First-principles data

monoclinic SrGa2O4 [P21/c], Tb incorporated on the Sr sublattice, 4e site at (0.46, 0.74, 0.15), most favorable growth conditions for the defect
functional: r2SCAN with HSE06 band edges
energy of formation for net charge +1 with the electron chemical potential at the VBM: -2.92 eV
energy of formation for net charge 0 with the electron chemical potential at the VBM: 1.96 eV

rhombohedral SnSiO3 [R3m]
functional: BLYP+D3(BJ)
remark: doubtful
speed of sound (shear waves, polycrystal): 4.447 km/s
Debye temperature from elastic wave velocities: 675.4 K

monoclinic Sr2PuBr6 [C2/m]
functional: r2SCAN+rVV10
in-plane me*: 0.37 m₀
DOS effective mass md* of the conduction band: 0.75 m₀
NC (300 K): 1.6e+19 cm^-3
energy separation to the next conduction band of the same spin: 0.46 eV
energy separation to the opposite-spin conduction band minimum: 0.45 eV
effective mass (holes): 5.1 m₀

cubic K2LaO6I [Fm-3m], N incorporated on the O sublattice, 4.17% N-doped
functional: HSE
remark: doubtful: the cells may be in different spin or electronic states, so their differences needn't come from the stated change
calculated largest eigenvalue gap in the neighborhood of the Fermi level: 2.294 eV
calculated highest occupied to lowest unoccupied eigenvalue gap: 2.294 eV